Computed values

According to GGA-PBE, HgZnS2 [P3m1] has a cell volume of 93.67 Å³, a number of formula units Z of 1 and a volume per atom of 23.42 Å³.